* rutile TiO2 in P42/mnm, O vacancy: DFT-HSE06 (remark: sensitive to the host's soft mode) transition level above valence band (+2/+1) 3.02 eV, transition level below conduction band (+2/+1) 0.37 eV, transition level above valence band (+1/0) 3.17 eV, transition level below conduction band (+1/0) 0.22 eV
* β-AgVO₃ in Cm, no. 8, O-site Cl (Cl(O)), Wyckoff site 2a, x = 0.43, y = 0, z = 0.85: DFT-HSE06 (remark: further charges may be stable) transition level above valence band (+1/0) 0.95 eV, transition level below conduction band (+1/0) 1.90 eV
* YWN3 in C2/c, N vacancy, site 8f at 0.13 0.24 0.15: r²SCAN with HSE06 band edges (remark: further charges may be stable) transition level above valence band (+2/+1) 1.00 eV, transition level below conduction band (+2/+1) 2.37 eV, transition level above valence band (+1/0) 2.57 eV, transition level below conduction band (+1/0) 0.81 eV
* ZnV2O6 in Pbcn, N on O's site, site 8d at 0.08 0.12 0.6: DFT-HSE06 (remark: further charges may be stable) transition level above valence band (+3/-1) 1.92 eV, transition level below conduction band (+3/-1) 1.59 eV
* monoclinic ZrO2 in P21/c, interstitial W: DFT-HSE06 (remark: further charges may be stable) transition level above valence band (+3/+2) 2.84 eV, transition level below conduction band (+3/+2) 2.41 eV, transition level above valence band (+2/+1) 3.74 eV, transition level below conduction band (+2/+1) 1.51 eV, transition level above valence band (+1/0) 4.23 eV, transition level below conduction band (+1/0) 1.02 eV
* Ba₂P₂TeO₉ in P1̄, no. 2, Ba-site K (KBa), 2i position, fractional coordinates 0.37, 0.81, 0.42: DFT-HSE06 (remark: further charges may be stable) transition level above valence band (0/-1) 0.63 eV, transition level below conduction band (0/-1) 4.53 eV
* ordered Mg₀.₇₅Cd₀.₂₅Te in P4̄m2, no. 115, Cd-site Li (LiCd): DD-RSH-CAM (remark: further charges may be stable) transition level above valence band (+1/-1) 0.67 eV, transition level below conduction band (+1/-1) 2.72 eV
* ordered In₀.₅Al₀.₅N in Pna2₁, no. 33, Al-site Si (SiAl): DFT-HSE06 transition level above valence band (+1/0) 2.75 eV, transition level below conduction band (+1/0) 0.03 eV
* laurionite-type Ba(OH)I, O-site N (NO): r²SCAN+rVV10 with HSE06 band edges transition level above valence band (+2/+1) 0.56 eV, transition level below conduction band (+2/+1) 4.72 eV, transition level above valence band (+1/0) 1.59 eV, transition level below conduction band (+1/0) 3.68 eV, transition level above valence band (0/-1) 2.72 eV, transition level below conduction band (0/-1) 2.55 eV
* CaSn₂F₆ in P1̄, no. 2, F vacancy defect (VF), 2i position, fractional coordinates 0.14, 0.92, 0.4: DD-RSH-CAM transition level above valence band (+1/0) 3.84 eV, transition level below conduction band (+1/0) 1.82 eV, transition level above valence band (0/-1) 4.41 eV, transition level below conduction band (0/-1) 1.26 eV
* α-Al₂O₃ in R3̄c, no. 167, pair made of Al-site La and an O vacancy defect (LaAl–VO): DFT-r2SCAN (remark: a lower state of La_Al–v_O(+3) may be missing) transition level above valence band (+3/+2) -0.43 eV
* TmMoO4F in C2/m, Cl on O's site, site 4i at 0.26 0 0.45: r²SCAN with HSE06 band edges (remark: further charges may be stable; 4f levels left out) transition level above valence band (+1/0) 3.61 eV, transition level below conduction band (+1/0) 1.61 eV